Calculated properties

Mg$_{5}$AuIn in P4/mmm | r2SCAN meta-GGA | ρ × λ (worst axis) 18.0 ×10⁻¹⁶ Ω m²
Sr$_{2}$Pd$_{3}$Si$_{5}$ in Ibam | r2SCAN meta-GGA | ρ × λ (worst axis) 29.1 ×10⁻¹⁶ Ω m²
La3Ni4 in Immm | r2SCAN meta-GGA | ρ × λ (worst axis) 28.1 ×10⁻¹⁶ Ω m²
Ti$_{4}$Ir$_{2}$In$_{5}$ in P2/m | r2SCAN meta-GGA | ρ × λ (worst axis) 71.0 ×10⁻¹⁶ Ω m²